Computed values

Crystal, Symmetry, Functional, Sommerfeld parameter γ [mJ/(mol K²)]
Li3NiBa2Si2, "P3m1, No. 156", PBEsol+DMFT, 10.008
Nb3Ta2Zr, "P4/mmm, No. 123", PBEsol+DMFT, 23.268